First-principles data

- hexagonal Cr2AlC (0001) on orthorhombic Sr3P4 (010): r2SCAN+rVV10 shortest film–substrate distance 2.29 angstrom, interface dipole 1.58 eV